Calculated properties

formula	space group	theory	result
MgZn2MnS4	I-42m, No. 121	r2SCAN	zinc 3d occupation number per atom 10; band center ε_3d − E_VBM of occupied Zn states -6.29 eV; manganese 3d occupation number per atom 5.3; band center ε_3d − E_VBM of occupied Mn states -2.25 eV; sulfur 3p occupation number per atom 5.3; band center ε_3p − E_VBM of occupied S states -2.64 eV
ZnSnP4O12	C2/c, No. 15	r2SCAN	phosphorus 3p occupation number per atom 1.1; band center ε_3p − E_VBM of occupied P states -6.89 eV; oxygen 2p occupation number per atom 4.9; band center ε_2p − E_VBM of occupied O states -4.29 eV
Ti2O3 (titanium sesquioxide)	C2/m, No. 12	r2SCAN+U	titanium 3d occupation number per atom 2.1; band center ε_3d − E_VBM of occupied Ti states -3.77 eV; oxygen 2p occupation number per atom 5.0; band center ε_2p − E_VBM of occupied O states -5.38 eV
SnClF	Pnma	r2SCAN+rVV10	tin 5s occupation number per atom 1.8; band center ε_5s − E_VBM of occupied Sn states -3.59 eV; tin 5p occupation number per atom 1.0; band center ε_5p − E_VBM of occupied Sn states -2.93 eV; chlorine 3p occupation number per atom 5.4; band center ε_3p − E_VBM of occupied Cl states -2.02 eV
Bi3TaO7	C2221	r2SCAN	oxygen 2p occupation number per atom 5.0; band center ε_2p − E_VBM of occupied O states -2.98 eV
NbV2Rh3	P4/mmm	r2SCAN	niobium 4d occupation number per atom 4.1; band center ε_4d − EF of occupied Nb states -2.42 eV; vanadium 3d occupation number per atom 3.8; band center ε_3d − EF of occupied V states -2.30 eV; rhodium 4d occupation number per atom 8.2; band center ε_4d − EF of occupied Rh states -3.28 eV
C14H14AgN5O3	P2/c	r2SCAN+rVV10	silver 4d occupation number per atom 9.8; band center ε_4d − E_VBM of occupied Ag states -2.06 eV; carbon 2p occupation number per atom 2.8; band center ε_2p − E_VBM of occupied C states -5.62 eV; oxygen 2p occupation number per atom 4.5; band center ε_2p − E_VBM of occupied O states -3.77 eV
Zr2TiNiPd3As4	Pm, No. 6	r2SCAN	zirconium 4d occupation number per atom 3.1; band center ε_4d − EF of occupied Zr states -2.94 eV; titanium 3d occupation number per atom 2.8; band center ε_3d − EF of occupied Ti states -2.14 eV; nickel 3d occupation number per atom 8.9; band center ε_3d − EF of occupied Ni states -1.97 eV
C16H11Cl4CsO6	P-1, No. 2	r2SCAN+rVV10	cesium 5p occupation number per atom 6.0; band center ε_5p − E_VBM of occupied Cs states -6.16 eV; hydrogen 1s occupation number per atom 0.6; band center ε_1s − E_VBM of occupied H states -6.01 eV; carbon 2p occupation number per atom 2.5; band center ε_2p − E_VBM of occupied C states -5.34 eV
LuAg2ScO4	P-3m1, No. 164	r2SCAN	silver 4d occupation number per atom 9.7; band center ε_4d − E_VBM of occupied Ag states -2.72 eV; lutetium 5d occupation number per atom 1.3; band center ε_5d − E_VBM of occupied Lu states -3.31 eV; lutetium 4f occupation number per atom 14; band center ε_4f − E_VBM of occupied Lu states -2.02 eV
YSi4B18C	C2/m	r2SCAN	yttrium 4d occupation number per atom 1.8; band center ε_4d − E_VBM of occupied Y states -4.04 eV; silicon 3p occupation number per atom 2.6; band center ε_3p − E_VBM of occupied Si states -3.01 eV; boron 2p occupation number per atom 2.4; band center ε_2p − E_VBM of occupied B states -4.78 eV
CsKSb2O4	C2, No. 5	r2SCAN	antimony 5p occupation number per atom 1.7; band center ε_5p − E_VBM of occupied Sb states -3.28 eV; oxygen 2p occupation number per atom 5.1; band center ε_2p − E_VBM of occupied O states -2.73 eV